{"compound": "Pu2CaBa3O9", "space_group": "P321", "method": "r2SCAN+U", "volume [Å³/atom]": 16}
{"compound": "AlCs2HF4", "space_group": "P4/mmm", "method": "r²SCAN", "E_f [eV/atom]": -2.8}
{"compound": "Ir2RuScB", "space_group": "P4/mmm", "system": "193Ir Mössbauer spectroscopy", "method": "r²SCAN", "chemical isomer shift of Ir relative to iridium metal [mm/s]": 0.07}
{"compound": "LiNbO3-type ZnGeO3", "method": "TPSSh", "calculated minimum direct band gap [eV]": 2.958}
{"compound": "AlK2CsO3", "space_group": "C2/m", "method": "r²SCAN", "shortest Al–O bond length [Å]": 1.76, "shortest K–O bond length [Å]": 2.67, "shortest Cs–O bond length [Å]": 3.01}
{"compound": "NiZr4P", "space_group": "P4/mcc", "method": "r²SCAN", "resistivity ρ at 300 K [uOhm cm]": 90}
{"compound": "MgSc2Sb2", "space_group": "P4/mbm", "method": "r²SCAN", "remark": "metallic, and in good metals electrons carry most of the heat", "B/G": 1.76, "P-wave velocity V_P [km s⁻¹]": 4.89, "sound velocity v_T (shear mode) [km s⁻¹]": 2.78, "Debye-averaged speed of sound [km s⁻¹]": 3.09, "Debye temperature θ_D [K]": 321, "κ_L,min [W/(m·K)]": 0.71}
{"compound": "ZnSrO2", "space_group": "I-42d", "method": "r²SCAN", "average volume of strontium atoms by Bader partitioning [Å^3]": 16.7, "average volume of zinc atoms by Bader partitioning [Å^3]": 10.8, "average volume of oxygen atoms by Bader partitioning [Å^3]": 14.7}
{"compound": "L21 AlRu2Nb", "system": "Mn-on-Nb substitution, 1 out of 8", "method": "r²SCAN", "substitution energy [eV]": 1.0}
{"compound": "Co3Y2", "space_group": "Cmce", "method": "r²SCAN", "ω_p [eV]": 1.74, "rms Fermi velocity ⟨v_F²⟩^(1/2) [×10⁵ m/s]": 1.68, "ρλ [×10⁻¹⁶ Ω m²]": 30.4, "minimum unscreened plasma frequency [eV]": 1.24, "max. plasma freq. [eV]": 2.25, "best-axis ρλ [×10⁻¹⁶ Ω m²]": 18.1}
{"compound": "Mn2Ba2CsF11", "space_group": "I4/mmm", "method": "r2SCAN+U", "energy above the convex hull [meV atom⁻¹]": 8, "D_calc [g cm⁻³]": 4.37}
{"compound": "BiBa7S5", "space_group": "Cmcm", "method": "r2SCAN+rVV10", "mean Bader effective charge Q_B of Ba [e]": 1.34, "mean Bader effective charge Q_B of Bi [e]": -1.85, "mean Bader effective charge Q_B of S [e]": -1.48}
{"compound": "PmO3H3", "space_group": "P63/m", "method": "r2SCAN shifted to the HSE06 gap", "long-wavelength index of refraction": 1.74, "electronic contribution to the dielectric constant": 3.03, "n(589 nm)": 1.76, "birefringence Δn at long wavelengths": 0.022, "optical anisotropy Δn (589 nm)": 0.026, "V_d": 57}
{"compound": "Y6GeTe3Se2", "space_group": "C2/m", "method": "MACE-MPA-0 (machine-learned potential)", "remark": "without LO-TO splitting", "highest-frequency Γ mode without LO–TO splitting [cm^-1]": 196}
{"compound": "RbBS3", "space_group": "P21/c", "system": "Br-on-S substitution, 4e (0.06, 0.7, 0.87)", "method": "r2SCAN with HSE06 band edges", "remark": "further charges may be stable", "no-phonon line energy for electron trapping by the defect in charge state +1 [eV]": 1.98, "Franck–Condon relaxation energy on electron trapping by the +1 charge state [eV]": 1.34, "avg. phonon energy (e⁻ capture at q = +1) [meV]": 25, "HR factor S, lower limit (e⁻ capture, charge state +1)": 53.9, "classical activation energy for non-radiative electron capture by a centre of charge +1 [eV]": 0.08, "E_em (radiative e⁻ capture, initial charge +1) [eV]": 0.64}
{"compound": "CaNi4S6O2", "space_group": "R-3m", "method": "HSE06", "electronic DOS in a window of about ±0.4 eV centered on the Fermi energy [states/eV per atom]": 0.212, "near-E_F spin polarization [%]": 98.00, "highest spin magnetic moment among all atomic sites [μB]": 1.044}
{"compound": "L12 Pt3In", "space_group": "Pm-3m", "system": "partner: SrTiO3(001), face: (1 1 0)", "method": "r2SCAN+rVV10 with HSE06's edges", "Φ_Bn at the SrTiO3(001) interface (r2SCAN+rVV10, HSE06 band edges) [eV]": 0.99, "Φ_Bp at the SrTiO3(001) interface (r2SCAN+rVV10, HSE06 band edges) [eV]": 2.36}
{"compound": "SnNiCu", "space_group": "P4/nmm", "method": "HSE06", "remark": "doubtful: it includes the strain energy of another functional's geometry", "E_f [eV/atom]": -0.1}
{"compound": "CuMnHf2", "space_group": "P4/mmm", "method": "r²SCAN", "resistivity × MFP, worst axis [×10⁻¹⁶ Ω m²]": 21.8, "transport spin polarisation [%]": 14}
{"compound": "calcite-type FeBO3", "space_group": "R-3c", "observed": "refractive index = 2.1 (calcite type, single crystal, at 525 nm)", "method": "r2SCAN+U shifted to the HSE06 gap", "long-wavelength index of refraction": 2.04, "electronic contribution to the dielectric constant": 4.18, "n(589 nm)": 2.13, "birefringence Δn at long wavelengths": 0.071, "optical anisotropy Δn (589 nm)": 0.073, "V_d": 16}
{"compound": "InNa2SbBr6", "space_group": "R3", "method": "PBEsol", "mean high-frequency relative permittivity": 4.957, "n_avg (long-wavelength limit, mean over directions)": 2.226}
{"compound": "Nb7LaO12", "space_group": "P21/c", "system": "Na in an interstitial position", "method": "r2SCAN, against HSE06's band edges", "donor transition level below the conduction band minimum [eV]": 0.19, "depth ΔE of the deepest defect level from the closer of E_c and E_v [eV]": 0.19}
{"compound": "ZnGa4Al15", "space_group": "P4/mmm", "method": "r²SCAN", "compression modulus [GPa]": 84}
{"compound": "MoZrSi", "space_group": "Pnma", "method": "r²SCAN", "resistivity × MFP, worst axis [×10⁻¹⁶ Ω m²]": 27.7}
{"compound": "GaCa4P", "space_group": "P4/mmm", "method": "r²SCAN", "remark": "metallic, and in good metals electrons carry most of the heat", "B/G": 1.61, "P-wave velocity V_P [km s⁻¹]": 5.25, "sound velocity v_T (shear mode) [km s⁻¹]": 3.06, "Debye-averaged speed of sound [km s⁻¹]": 3.40, "Debye temperature θ_D [K]": 326, "κ_L,min [W/(m·K)]": 0.66}
{"compound": "SiAs2", "space_group": "Pnma", "method": "r2SCAN+rVV10", "average volume of silicon atoms by Bader partitioning [Å^3]": 14.1, "average volume of arsenic atoms by Bader partitioning [Å^3]": 28.2}
{"compound": "SnAl3Pt4Ca2", "space_group": "P-4m2", "method": "r²SCAN", "mean Bader effective charge Q_B of Ca [e]": 1.47, "mean Bader effective charge Q_B of Pt [e]": -2.25, "mean Bader effective charge Q_B of Al [e]": 1.87, "mean Bader effective charge Q_B of Sn [e]": 0.47}
{"compound": "BaCuTiS3", "space_group": "Cmcm", "method": "r2SCAN and HSE06", "low-frequency dielectric constant": 19}
{"compound": "Sn3La5", "space_group": "P63/mcm", "method": "r²SCAN", "thermal pressure coefficient along the a axis at 300 K [MPa/K]": 1.3, "∂P_b/∂T at constant strain at 300 K [MPa/K]": 1.3, "thermal pressure coefficient along the c axis at 300 K [MPa/K]": 1.5}
{"compound": "Ti2BiAgO6", "space_group": "R3", "method": "HSE06", "calculated minimum vertical gap between the valence and conduction bands [eV]": 3.68}
{"compound": "In2Ag2Ba", "space_group": "I4/mmm", "method": "r²SCAN", "Fermi-level DOS projected onto Ba 5d orbitals (per eV per Ba atom)": 0.74, "Fermi-level DOS projected onto Ag 4d orbitals (per eV per Ag atom)": 0.058, "Fermi-level DOS projected onto In 5s orbitals (per eV per In atom)": 0.065, "Fermi-level DOS projected onto In 5p orbitals (per eV per In atom)": 0.71}
{"compound": "Pt4ScSr2Ge3", "space_group": "P-4m2", "method": "r²SCAN", "ω_p [eV]": 3.59, "rms Fermi velocity ⟨v_F²⟩^(1/2) [×10⁵ m/s]": 4.99, "ρλ [×10⁻¹⁶ Ω m²]": 19.5, "minimum unscreened plasma frequency [eV]": 2.66, "max. plasma freq. [eV]": 3.98, "best-axis ρλ [×10⁻¹⁶ Ω m²]": 15.8}